First-principles data

TiPt3Zn2 (P4/mmm) | DFT (r2SCAN) | DOS at the Fermi level 0.36 per eV per atom
PbTi4O9 (C2) | evGW@r²SCAN | calculated E_g^dir 5.796 eV
VTa4TiC6 (P-3m1) | r²SCAN+D3(BJ)-ATM | calculated band gap E_g 0.00 eV
RhTi2Se4 (C2/m) | DFT (r2SCAN) | DOS at the Fermi level 0.53 per eV per atom
InGaPSb (P2221) | revPBE0 | calculated band gap E_g 1.07 eV
Mn2TaSe4 (P-1) | DFT (r2SCAN) | magnitude of m_s(Mn) with SOC 4.20 Bohr magnetons
CaLa3C6 (C2) | DFT (r2SCAN) | total magnetic moment per atom 0.00 μB per atom
wurtzite BeO, Li substitutional on Be neighboring the Be vacancy | DFT (r2SCAN) (remark: Li_Be–v_Be can rearrange into a lower defect) | association energy (positive means attraction) for Li_Be[-] + V_Be[+] → (Li_Be–V_Be)[0] 0.69 eV | association energy (positive means attraction) for Li_Be[-] + V_Be[0] → (Li_Be–V_Be)[-] 0.21 eV | association energy (positive means attraction) for Li_Be[-] + V_Be[-] → (Li_Be–V_Be)[2-] -0.40 eV | association energy (positive means attraction) for Li_Be[-] + V_Be[2-] → (Li_Be–V_Be)[3-] -1.20 eV
Y12Pd6Bi (Im-3) | DFT (r2SCAN) | per-atom electron population of the occupied Y(4d) states 2.0 | occupied Y 4d band center relative to the Fermi level -1.64 eV | per-atom electron population of the occupied Pd(4d) states 9.2 | occupied Pd 4d band center relative to the Fermi level -3.66 eV | per-atom electron population of the occupied Bi(6s) states 1.7 | occupied Bi 6s band center relative to the Fermi level -11.43 eV
C7H7NO2Se4 (P21/c), fixed C7H7NO2S4 cell | rVV10 | electron effective mass m* 2.28 mₑ
Cs3Tb2DyS6 (C2/m), Mg substitutional on Dy, in the growth regime where the defect forms most readily | r²SCAN+rVV10 with HSE06 band edges (remark: further charges may be stable) | formation energy (E_F = E_g/2) 0.67 eV
Ba6RhO2 (C2/m) | r²SCAN+rVV10 | cell volume per atom 43.0 Å^3/atom
H-type La2Si2O7, C substitutional on O, crystallographic site 2i, (x, y, z) = (0.3, 0.9, 0.98) | r²SCAN with HSE06 band edges (remark: further charges may be stable) | (3+/4+) CTL above the VBM 2.70 eV | (3+/4+) CTL below the CBM 4.14 eV | (+/3+) CTL above the VBM 2.89 eV | (+/3+) CTL below the CBM 3.95 eV | (0/+) CTL above the VBM 3.17 eV | (0/+) CTL below the CBM 3.67 eV
K2FCl (R-3m) | DFT-PBEsol | bulk modulus K 24 GPa
CaCoN (P42/mmc), at T = 600 K | DFT (r2SCAN) | a-axis lattice thermal conductivity of a single 100 nm grain 12 W/m·K | lattice thermal conductivity κ_L of an individual 100 nm crystallite along the b axis 12 W/m·K | lattice contribution to the thermal conductivity along c within one grain of size 100 nm 2.6 W/m·K
Sr2MgTeO6 (C2/m), O vacancy, site 8j at 0.02 0.26 0.28 | r²SCAN with HSE06 band edges (remark: further charges may be stable) | number of unpaired electrons per defect of charge +2 0.00 | number of unpaired electrons per defect of charge +1 1 | number of unpaired electrons per defect of charge 0 0.00
Cs2CeScSe4 (P-3m1) | r²SCAN+rVV10 | Sc NQCC (absolute value) 6.51 MHz | highest-frequency Sc NQR line 1.40 MHz
Na2Si3O7·H2O (P21/c), O 1s core level, reference: IrO2, in space group 136 | DFT (r2SCAN) | binding energy relative to the valence band maximum 529.75 eV | BE shift -0.25 eV | initial-state core-level shift -3.62 eV | screening contribution to ΔE_B 3.37 eV
melt-quenched amorphous Ag7Sb43Se50 (at.%) | r²SCAN+rVV10 (remark: a learned potential made the glass; its conductivities tend to be high) | minimum thermal conductivity at 300 K (Cahill-Pohl model) 0.28 W/m·K | high-temperature k_min from the Cahill model 0.28 W/m·K | longitudinal acoustic velocity 2.39 km s⁻¹ | transverse sound velocity 1.23 km s⁻¹
Ca4CrN4 (P-1) | hybrid DFT (HSE06) | calculated band gap E_g 1.45 eV
Y2FeC (Immm) | r²SCAN+rVV10 (remark: metallic, and in good metals electrons carry most of the heat) | Pugh's ratio B/G 1.67 | longitudinal wave velocity 5.09 km s⁻¹ | shear sound velocity 2.93 km s⁻¹ | average speed of sound 3.26 km s⁻¹ | Debye temp. 351 K | minimal lattice thermal conductivity (k_min) 0.80 W/m·K
MnCoSi2 (P21) | DFT (r2SCAN) | modulus of rigidity 114 GPa | Young's modulus (Y) 289 GPa | Poisson's ratio 0.27 | ρ_calc 6.35 g/cm3 | bulk modulus −V(∂P/∂V) 207 GPa | elastic anisotropy index Aᵁ 0.10
KMgBiI6 (P312) | DFT (r2SCAN) | C33 11.44 GPa | C44 5.16 GPa | VRH Poisson's ratio 0.309 | v_L (polycrystal) 2.105 km s⁻¹ | polycrystalline shear wave velocity 1.107 km s⁻¹ | Θ_D (elastic) 104.1 K
BaAgSeBr (R-3m) | r²SCAN+rVV10 | calculated min. direct gap 1.90 eV